crystal, space group, functional, "volume of the conventional unit cell (hexagonal axes, 33 atoms) [Å³]"
Ti7Sn4, R-3m, r2SCAN+D3(BJ)-ATM, 616.9